Simulation summary

We ran r²SCAN with spin–orbit coupling on Fe3Ni4 [#139] and found that its magnetization due to electron spin is 1.70 T.
We ran DFT (r2SCAN) on BSTa2 [#194] and found that its density of states at the Fermi energy including spin-orbit interaction is 0.28 per eV per atom and its E_coh (SOC) is 6.98 eV/atom.
We ran DFT (r2SCAN) on CrPt6Ag [P4/mmm] and found that its magnetic moment per atom is 0.00 μB per atom.
We ran HSE06 with spin–orbit coupling on free holes in ZnC4N6 (Zn(dca)2) [#62] (remark: The holes are so heavy that they may hop rather than move in bands, which the calculation assumes) and found that its Seebeck coefficient at 600 K and a carrier concentration of 1e+18 cm⁻³ is 835 μV K⁻¹, its Seebeck coefficient at 600 K and a carrier concentration of 1e+19 cm⁻³ is 636 μV K⁻¹, its Seebeck coefficient at 600 K and a carrier concentration of 1e+20 cm⁻³ is 438 μV K⁻¹ and its Seebeck coefficient at 600 K and a carrier concentration of 1e+21 cm⁻³ is 236 μV K⁻¹.
We ran r²SCAN+U+rVV10 on As4CoF18 [#14] and found that its n-type DOS effective mass is 22 m_0, its N_c at 300 K is 2.6e+21 cm^-3, its E(next same-spin CB) − E(lowest CB) is 0.00 eV, its ΔE from CBM to opposite-spin CBM is 0.89 eV, its m*_DOS,h is 20 m_0 and its effective density of states in the valence band at 300 K is 2.2e+21 cm^-3.
When CaPd3Zr2 [#123] is calculated with DFT (r2SCAN), the average volume per atom is 20.1 Å³/atom.
When the (210) face of BeGeN2 [#33] is calculated with r²SCAN+rVV10 (remark: may be polar), the specific surface energy is 2.57 J/m^2.
We ran r²SCAN+rVV10 on the interface between niobium(110) and Ti-terminated lead titanate (100) (remark: this method failed its lab check) and found that its work of separation is 2.35 J/m^2, its work of adhesion (lesser of the work of separation and twice the metal surface energy) is 2.35 J/m^2 and its equilibrium wetting angle θ_eq is 93 deg.
We ran HSE06 with spin–orbit coupling on free holes in As2Ge3Se6 [#166] and found that its Seebeck coefficient at 900 K and a carrier concentration of 1e+18 cm⁻³ is 67 μV K⁻¹, its Seebeck coefficient at 900 K and a carrier concentration of 1e+19 cm⁻³ is 269 μV K⁻¹, its Seebeck coefficient at 900 K and a carrier concentration of 1e+20 cm⁻³ is 230 μV K⁻¹ and its Seebeck coefficient at 900 K and a carrier concentration of 1e+21 cm⁻³ is 105 μV K⁻¹.
When a native P interstitial in chalcopyrite MgP2Sn is calculated with r²SCAN with HSE06 band edges (remark: further charges may be stable), the FWHM at 300 K of the luminescence from hole capture by a centre of charge -1 is 0.30 eV.
We ran DFT (r2SCAN) on Ag4Mg3Sc2 [#164] and found that its reflectance (λ = 450 nm) is 42 %, its reflectance (λ = 550 nm) is 50 %, its reflectance (λ = 633 nm) is 61 % and its reflectance (λ = 650 nm) is 62 %.
When Cu2S3Ti [#59] (without spin polarization) is calculated with r²SCAN+rVV10, the volumetric mass density is 3.97 g/cc and the E_coh per atom is 4.60 eV/atom.
When Cd2Zn4S5Se [R3m] is calculated with PET-MAD-S 1.6 (machine-learned potential), the min. optical phonon freq. at Γ (imag. as negative) is 28.63 cm⁻¹.
When Ag3Al2Sr [#191] (ε_[0001] = -3%, uniaxial) is calculated with hybrid DFT (HSE06), the average volume per atom is 20.8 Å³/atom.
We ran RPA@r²SCAN on CdIn2SiO6 [R3] (R3 order with 65% unlike pairs) and found that its energy relative to the ordered R-3 structure is -28.60 meV per atom.
When Ca7Cu17O24 [#6] is calculated with DFT (r2SCAN), the elastic shear modulus is 33.9 GPa, the Young modulus is 87.8 GPa, the Poisson's ratio σ is 0.30, the volumetric mass density is 5.07 g/cc, the hydrostatic bulk modulus is 61.7 GPa and the A^U is 3.2.